Simulation summary

## AuAl8 (#139)
LAK results
theoretical electronic band gap: 0.00 eV

## ScCoPdAl (F-43m), (110) surface, 6.5 Å film
DFT (r2SCAN) results
theoretical electronic band gap: 0.00 eV

## KBaSbS4 (#11)
hybrid DFT (HSE06) results
theoretical electronic band gap: 2.94 eV

## Sr2TmMoO6 (#12)
hybrid DFT (HSE06) results
remark: 4f levels left out
theoretical electronic band gap: 1.46 eV

## AlSiS (R-3m)
hybrid DFT (HSE06) results
theoretical electronic band gap: 1.49 eV

## In6AlPSb6 (#44), lattice fixed to that of Ga6AlPSb6
hybrid DFT (HSE06) results
theoretical electronic band gap: 0.50 eV

## In2Si1.5Ge0.5O7 (#12), random solid solution
hybrid DFT (HSE06) results
theoretical electronic band gap: 4.48 eV

## Na2Pb2USe6 (C2/m)
r2SCAN+rVV10 results
theoretical electronic band gap: 0.75 eV

## CsCl-type CaPd (#221)
DFT (r2SCAN) results
theoretical electronic band gap: 0.00 eV

## CaZnSb2 (#139)
DFT (r2SCAN) results
theoretical electronic band gap: 0.00 eV

## Ti6TeS (Amm2), Amm2 order with 0% unlike pairs
hybrid DFT (HSE06) results
theoretical electronic band gap: 0.00 eV

## BaTeS3 (#62)
hybrid DFT (HSE06) results
theoretical electronic band gap: 2.68 eV

## ScPb2TaO6 (#127), under uniaxial strain of -3% in the [100] direction
sX-LDA results
theoretical electronic band gap: 2.37 eV

## YZnAl (#189)
PBEsol+SOC results
theoretical electronic band gap: 0.00 eV

## TaPt2Pd (Pmmn), (100) surface, 13.6 Å film
HISS results
theoretical electronic band gap: 0.00 eV

## Er-211 (Er-211)
DFT (r2SCAN) results
remark: 4f levels left out
theoretical electronic band gap: 1.59 eV